First-principles data

When Ba2InSbSe5 (Cmc21) is calculated with r²SCAN+rVV10, the theoretical EP at the smallest direct gap is 1.00 eV.
We ran r²SCAN+rVV10 on SbS2 (P21) and found that its theoretical EP at the smallest direct gap is 1.04 eV and its theoretical energy of the absorption threshold above the fundamental gap is 0.10 eV.